Calculated properties

Q: What does r2SCAN+SOC give for FeCoIr2 (space group I4/mmm)?
A: The m_orb(Fe) for M ∥ c is 0.066 μB, the m_orb(Co) for M ∥ c is 0.077 μB, the m_orb(Fe) for M ∥ [110] is 0.087 μB and the m_orb(Co) for M ∥ [110] is 0.080 μB.